DFT results

At the DFT (r2SCAN) level, the (10-10) surface of NiCoAsO6 (space group P-31c) (ending in CoO2 (out of CoAsO4) over AsO2 (out of CoAsO4) and Ni2O4) shows a γ_surf of 1.46 J/m2.
According to r2SCAN+rVV10, the (001) orthorhombic Cs2PdAu2 surface (space group #71) has a γ_surf of 0.30 J/m2.